{"compound": "zinc-blende GaN", "space_group": "F-43m, cubic", "method": "HSE06+D3", "conventional cell volume [Å³]": 89.04, "number of atoms in the cell": 8}
{"compound": "MnCo2Al4", "space_group": "R-3m", "method": "DFT-HSE06", "remark": "not the ground state", "conventional cell volume (hexagonal axes) [Å³]": 279.4, "number of formula units Z": 3}
{"compound": "La4NiGe3", "space_group": "Pmm2", "method": "DFT-r2SCAN", "conventional cell volume [Å³]": 210.0, "number of atoms in the cell": 8, "volume per atom [Å³]": 26.25}
{"compound": "PbTiO2S", "space_group": "P4/mmm, tetragonal", "method": "PET-MAD-S 1.6 (machine-learned potential)", "conventional cell volume (Z = 1) [Å³]": 76.41}
{"compound": "In3GaPSb3", "space_group": "Pm, monoclinic", "method": "PET-MAD-S 1.6 (machine-learned potential)", "conventional cell volume [Å³]": 246.7, "number of formula units Z": 1}
{"compound": "indium aluminum nitride InAl4N5", "space_group": "I-4m2, tetragonal", "method": "DFT-r2SCAN", "conventional cell volume [Å³]": 226.7, "number of formula units Z": 2, "volume per atom [Å³]": 11.34}
{"compound": "cesium silver lead fluoride CsAgPbF6", "space_group": "P312, trigonal", "method": "r²SCAN+rVV10", "conventional cell volume [Å³]": 196.2, "number of atoms in the cell": 9, "volume per atom [Å³]": 21.80}
{"compound": "zinc cadmium telluride ZnCdTe2", "space_group": "Pmc2_1, orthorhombic", "method": "DFT (LDA)", "conventional cell volume [Å³]": 243.3, "number of formula units Z": 2}